We ran MACE-MPA-0 (machine-learned potential) on CdHgGe2P3As in P1 and found that its unit cell volume is 190.1 Å³ and its number of atoms in the cell is 8.

We ran MACE-MPA-0 (machine-learned potential) on Ti4MoNi in P4/mmm and found that its unit cell volume is 93.18 Å³ and its number of formula units Z is 1.

When InAlPAs in P3m1 is calculated with RPBE, the unit cell volume (4 atoms) is 102.1 Å³ and the volume per atom is 25.52 Å³.

We ran rSCAN on zinc-blende GaAs in F-43m and found that its unit cell volume (Z = 4) is 181.7 Å³ and its volume per atom is 22.71 Å³.

When Ru2Ir3Co2 in C2/m is calculated with r²SCAN+rVV10, the unit cell volume is 183.2 Å³ and the number of atoms in the cell is 14.

We ran r²SCANh on Ca2CuO2F2 in I4/mmm and found that its unit cell volume (14 atoms) is 172.9 Å³ and its volume per atom is 12.35 Å³.

When RhCoCdAl in F-43m is calculated with GGA-PBEsol, the unit cell volume is 221.9 Å³, the number of formula units Z is 4 and the volume per atom is 13.87 Å³.

We ran r2SCAN meta-GGA on Mn4CoAl5 in P4/mmm and found that its unit cell volume is 129.9 Å³ and its number of atoms in the cell is 10.

We ran r²SCAN+rVV10 on Pt2GeSi in P21/m and found that its unit cell volume (8 atoms) is 124.9 Å³.

We ran r2SCAN meta-GGA on TiMo3Si2C6 in P3m1 and found that its unit cell volume (12 atoms) is 144.2 Å³ and its volume per atom is 12.02 Å³.

We ran PET-MAD-S 1.6 (machine-learned potential) on NbMo2 in I4/mmm and found that its unit cell volume is 98.81 Å³ and its number of atoms in the cell is 6.

We ran GGA-PBEsol on Mg2AsN3 in Cmc21 and found that its unit cell volume (24 atoms) is 289.7 Å³.

When Fe7Co2Al3 in C2/m is calculated with PET-OMat-S (machine-learned potential), the unit cell volume is 278.5 Å³ and the number of atoms in the cell is 24.

We ran r2SCAN meta-GGA on Y4RhCu3 in Pmm2 and found that its unit cell volume is 171.7 Å³ and its number of formula units Z is 1.

When CdMnSe2 in Pm is calculated with DFT-LDA, the unit cell volume (Z = 1) is 100.3 Å³.

When erbium chloride in C2/m is calculated with RPBE, the unit cell volume (Z = 4) is 623.4 Å³.